RbYbSe2 (P63/mmc) by HSE06+BSE => binding energy of the lowest zero-momentum exciton 0.469 eV, BSE refractive index at 589 nm 2.601
potassium zirconium phosphate (R-3c) by DFT-r2SCAN => u_rms,∥c(K, 298 K) 0.091 Å, rms displacement of K perpendicular to c at 298 K 0.239 Å, u_rms,∥c(Zr, 298 K) 0.062 Å, rms displacement of Zr perpendicular to c at 298 K 0.069 Å, u_rms,∥c(P, 298 K) 0.075 Å, rms displacement of P perpendicular to c at 298 K 0.073 Å
BaSr3(O2)4 (Cmmm) by r²SCAN+rVV10 => volume 14 Å^3/atom
Ba2FeInO6 (Fm-3m) by r²SCAN+U => volume 13 Å^3/atom
In7AlP8 (F-43m), mobile electrons by r²SCAN with spin–orbit coupling => Seebeck coefficient at 600 K and a carrier concentration of 1e+18 cm⁻³ -305 μV/K, Seebeck coefficient at 600 K and a carrier concentration of 1e+19 cm⁻³ -133 μV/K, Seebeck coefficient at 600 K and a carrier concentration of 1e+20 cm⁻³ -69 μV/K
Rb2PI5 (I4mm) by PET-OMat-S (machine-learned potential) (remark: without LO-TO splitting) => highest optical phonon frequency at Γ 317 cm-1
MnS (R-3m), on the lattice of MnSe by DFT-PBEsol (remark: doubtful) => average electron effective mass 1.85 m₀
monoclinic Zn2V2O7 (110)/hexagonal Al5C3N (0001) interface by r²SCAN+rVV10 with HSE06 band edges => hole barrier from the film into the substrate -2.59 eV, electron barrier from the substrate into the film -1.44 eV